barium magnesium disilicate (Ba<sub>2</sub>MgSi<sub>2</sub>O<sub>7</sub>) in C2/c, no. 15, magnesium-on-barium antisite, in the growth that favours it most
functional: r2SCAN with HSE06 band edges
E<sub>f</sub>(q = 0, E<sub>F</sub> = E<sub>VBM</sub>): 1.89 eV
E<sub>f</sub>(q = -1, E<sub>F</sub> = E<sub>VBM</sub>): 7.55 eV
E<sub>f</sub>(q = -2, E<sub>F</sub> = E<sub>VBM</sub>): 13.96 eV

CaPd<sub>4</sub>ZnSb<sub>2</sub> in R-3m, no. 166
functional: r2SCAN
mean net atomic charge of Ca from Bader analysis: 1.44 e
mean net atomic charge of Pd from Bader analysis: -0.54 e
mean net atomic charge of Zn from Bader analysis: 0.57 e
mean net atomic charge of Sb from Bader analysis: 0.08 e